formula; symmetry; theory; result
cubic rubidium calcium fluoride; -; BLYP; "conventional cell volume 94.15 Å³; number of formula units Z 1; volume per atom 18.83 Å³"
Pt3Pb7; Im-3m; DFT (PBEsol); "conventional cell volume (Z = 4) 990.5 Å³; volume per atom 24.76 Å³"
ZnBeSi2N4; Pc; r2SCAN meta-GGA; "conventional cell volume 148.8 Å³; number of atoms in the cell 16"
rhombohedral MgIn3AsSe4; R3m, rhombohedral; r2SCAN+rVV10; "conventional cell volume (hexagonal axes) 2445 Å³; number of atoms in the cell 81"
orthorhombic LaNiMn2O6; Immm, orthorhombic; r2SCAN meta-GGA; "conventional cell volume 424.8 Å³; number of formula units Z 4; volume per atom 10.62 Å³"
rhombohedral Li4SrP2; R-3m, rhombohedral; r2SCAN+rVV10; "conventional cell volume (hexagonal axes) 370.9 Å³; number of formula units Z 3"
NaCu6Se2; P4/mmm; r2SCAN+rVV10; "conventional cell volume 139.6 Å³; number of formula units Z 1"
tetragonal Ca2Ni2O5; P4/mmm, tetragonal; r2SCAN meta-GGA; "conventional cell volume (9 atoms) 99.26 Å³; volume per atom 11.03 Å³"
CuAu-ordered GaAlN2; -; r2SCAN meta-GGA; "conventional cell volume 43.65 Å³; number of atoms in the cell 4; volume per atom 10.91 Å³"
tetragonal palladium monosilicide; P4/nmm, tetragonal; TM; "conventional cell volume 55.53 Å³; number of atoms in the cell 4"
Cd4ZrTiO8; P2221; DFT (PBEsol); "conventional cell volume 380.5 Å³; number of formula units Z 2"
rhombohedral KVO2; R-3m, rhombohedral; r2SCAN meta-GGA; conventional cell volume (hexagonal axes, 12 atoms) 147.1 Å³
hexagonal Li2Ba2SbBi; P-6m2, hexagonal; DFT (PBEsol); "conventional cell volume 188.5 Å³; number of atoms in the cell 6"
hexagonal PdCuP; P-62m, hexagonal; r2SCAN+rVV10; "conventional cell volume 120.4 Å³; number of atoms in the cell 9"
Nb2CN; Imm2; r2SCAN meta-GGA; "conventional cell volume 352.5 Å³; number of formula units Z 8"
LiCr2AlSi2; P4mm; r2SCAN meta-GGA; conventional cell volume (Z = 1) 89.52 Å³
rhombohedral NaCrSSe; R3m, rhombohedral; PET-OMat-S (machine-learned potential); "conventional cell volume (hexagonal axes) 234.7 Å³; number of formula units Z 3"
monoclinic CaO4; P2/m, monoclinic; r2SCAN+D3(BJ); conventional cell volume (5 atoms) 62.37 Å³
rhombohedral MgV2B6; R-3m, rhombohedral; DFT (PBE); "conventional cell volume (hexagonal axes) 221.7 Å³; number of atoms in the cell 27"
hexagonal LiC6; P-6m2, hexagonal; r2SCAN meta-GGA; "conventional cell volume (7 atoms) 56.28 Å³; volume per atom 8.040 Å³"
Ta4AuC2As; P-6m2; r2SCAN meta-GGA; "conventional cell volume (8 atoms) 115.9 Å³; volume per atom 14.49 Å³"
tetragonal BaAuInO4; P4/nmm, tetragonal; r2SCAN meta-GGA; conventional cell volume (Z = 2) 241.5 Å³
cubic Mn8Co16Si7As; Fm-3m, cubic; r2SCAN meta-GGA; "conventional cell volume 1407 Å³; number of atoms in the cell 128"
tetragonal Pb5SSe2Te2; I4mm, tetragonal; DFT (PBEsol); "conventional cell volume 600.3 Å³; number of formula units Z 2"